Simulation summary

| formula | space group | functional | CIELAB lightness L* | colour parameter a* | CIE b* | C* |
|---|---|---|---|---|---|---|
| CaPdBi2 | No. 63 | r2SCAN+rVV10 | 76 | 3 | 1 | 3 |
| Zr5NbRh4 | No. 123 | r2SCAN | 78 | 2 | 11 | 11 |
| La4Ag3In | R-3m | r2SCAN | 79 | -5 | 4 | 7 |
| La3Pt4Zn4 | No. 71 | r2SCAN | 77 | 2 | 8 | 8 |
| Ba2AgTe | No. 63 | r2SCAN+rVV10 | 52 | 16 | -4 | 16 |
| YMg2Al5 | No. 139 | r2SCAN | 87 | -2 | -1 | 2 |
| Ca2Cu3GaGe4 | No. 115 | r2SCAN | 74 | 2 | -4 | 4 |
| La2Pd3 | No. 64 | r2SCAN | 74 | 5 | 0.00 | 5 |
| HfTiZnC | No. 160 | r2SCAN | 70 | 9 | -5 | 10 |
| In3TeSe3 | R-3 | r2SCAN+rVV10 | 63 | -2 | -3 | 4 |
| Mg2Zr3Ag2 | No. 65 | r2SCAN | 86 | 0.00 | 6 | 6 |
| Sc2HfPt3Ge3 | Amm2 | r2SCAN | 73 | 2 | 3 | 3 |
| LaNiRhGaSn | No. 129 | r2SCAN | 78 | -1 | 5 | 5 |
| WRuIr2 | Cmcm | r2SCAN | 82 | -2 | -2 | 2 |
| Nb4GaC2 | Cmcm | r2SCAN | 77 | 1 | 4 | 4 |
| MgTi4Rh5 | No. 123 | r2SCAN | 72 | 1 | -4 | 4 |
| CeRh2Si2 | No. 139 | r2SCAN | 77 | 3 | 7 | 8 |
| Zr2TaC2 | C2/c | r2SCAN | 73 | 2 | 4 | 4 |
| Sc2ZnSe | Cmcm | r2SCAN | 69 | 6 | 12 | 13 |
| MgHf2Ti3N6 | No. 12 | r2SCAN | 72 | 14 | 33 | 36 |
| Ba2Ag3In6 | P-62m | r2SCAN | 80 | 1 | -1 | 1 |
| YNiIn | No. 62 | r2SCAN | 79 | 1 | 3 | 3 |
| La2YIn9 | No. 123 | r2SCAN | 89 | -2 | 4 | 4 |
| La2Pd4AgP3 | No. 115 | r2SCAN | 70 | 3 | -2 | 4 |